Computed values

## Sr2Pb3 (#127)
DFT-r2SCAN results
nearest neighbours (Pb–Pb): 3.04 Å
nearest neighbours (Sr–Pb): 3.42 Å

## Tl4OIF (P21/m)
r2SCAN+rVV10 results
nearest neighbours (Tl–O): 2.29 Å
nearest neighbours (Tl–F): 2.48 Å
nearest neighbours (Tl–I): 3.46 Å